compound; space group; case; theory; remark; result
Ti3MoCo2Cu2; P4mm; -; PBEsol+SOC; -; DOS within ~0.2 eV of EF 0.618 states/eV per atom
Au4Pt3; Imm2; lattice parameters set to Ru4Pt3 values; DFT (PBEsol); -; DOS within ~0.2 eV of EF 0.660 states/eV per atom
MgCd2CoO4; R3m; -; DFT (PBEsol); not the ground state; "DOS within ~0.2 eV of EF 0.277 states/eV per atom; electron spin polarization in an energy window around EF -86.06 %; largest on-site spin moment 2.441 μ_B"
Sn2Se; P63/mmc; -; DFT (PBEsol); doubtful; DOS within ~0.2 eV of EF 0.398 states/eV per atom
PdIn; Pm-3m; -; DFT (r2SCAN); -; "DOS within ~0.2 eV of EF 0.314 states/eV per atom; mean magnitude of the group velocity on the Fermi surface 11.03 10⁵ m/s"
MgCdHg2Te4; I-4m2; -; DFT (r2SCAN); -; DOS within ~0.2 eV of EF 0.417 states/eV per atom
CaAuGa6; P4/mmm; at 5 GPa; DFT-LDA; -; DOS within ~0.2 eV of EF 0.242 states/eV per atom
ZrNi2Si2; I4/mmm; -; AM05; -; DOS within ~0.2 eV of EF 0.581 states/eV per atom